Q: What does r²SCAN give for monoclinic Pb(BF4)2 (C2/m)?
A: The valence-band separation Ev1 − Ev2 is 0.19 eV.

Task: estimate the r²SCAN+rVV10 result for trigonal BaGaSb (P3m1).
Answer: valence-band separation Ev1 − Ev2 1.21 eV

Task: estimate the r²SCAN result for trigonal BaBi2O6 (P-31m).
Answer: valence-band separation Ev1 − Ev2 0.00 eV

Q: What does r²SCAN+rVV10 give for rhombohedral RbTl2InBr6 (R-3)?
A: The valence-band separation Ev1 − Ev2 is 0.21 eV.

Task: estimate the r²SCAN result for orthorhombic Sr2MgHfS5 (Cmc21).
Answer: valence-band separation Ev1 − Ev2 0.07 eV

Q: What does r²SCAN+rVV10 give for trigonal BaInBi (P3m1)?
A: The valence-band separation Ev1 − Ev2 is 1.09 eV.

Q: What does r²SCAN give for orthorhombic Rb2Si3B2O10 (Fdd2)?
A: The valence-band separation Ev1 − Ev2 is 0.00 eV.

Task: estimate the r²SCAN+rVV10 result for Cs8In2O7 (P21/c).
Answer: valence-band separation Ev1 − Ev2 0.00 eV

Task: estimate the r²SCAN result for Tl2U3TiO12 (R-3m).
Answer: valence-band separation Ev1 − Ev2 0.12 eV

Q: What does r²SCAN give for GaNbO4 (C2/m)?
A: The valence-band separation Ev1 − Ev2 is 0.01 eV.

Task: estimate the r²SCAN+rVV10 result for orthorhombic francium peroxide (Immm).
Answer: valence-band separation Ev1 − Ev2 0.57 eV

Q: What does r²SCAN+rVV10 give for Rb2SnP2 (Ibam)?
A: The valence-band separation Ev1 − Ev2 is 0.29 eV.